DFT results

When RuWTaTi (P4mm, No. 99) is calculated with r²SCAN, the average interband ε₂ between 800 and 2500 nm is 33.

We ran r2SCAN with spin–orbit coupling on electrons in Cu2ZnSnSe3S (Cm) (remark: The undoped crystal's own electrons and holes change the coefficient by 10 μV/K or more up to 10¹⁸ per cm³ at 300 K, up to 10¹⁹ at 600 K and up to 10¹⁹ at 900 K, and the second set's often at heavier doping and lower temperature too. Those values hang on the gap, and on giving electrons and holes the same relaxation time. r2SCAN usually makes a gap too narrow. HSE06 gives these bands a gap of 0.68 eV) and found that its maximum PF/τ at 300 K is 3.8 ×10¹⁰ W/(m K² s), its maximum PF/τ at 600 K is 12 ×10¹⁰ W/(m K² s) and its maximum PF/τ at 900 K is 23 ×10¹⁰ W/(m K² s).

We ran r²SCAN on Sc<sub>3</sub>AsP<sub>2</sub> (P-3m1, No. 164) and found that its interband imaginary permittivity ε″ at 3 eV is 12 and its interband imaginary permittivity ε″ at 5 eV is 10.

We ran r²SCAN on Pt<sub>7</sub>Pd<sub>2</sub>La<sub>3</sub> (R-3m, No. 166) and found that its C<sub>abs</sub>/V of a small sphere in water (400–700 nm) is 14 μm²/μm³ and its C<sub>abs</sub>/V of a small sphere in water (700–1350 nm) is 4.3 μm²/μm³.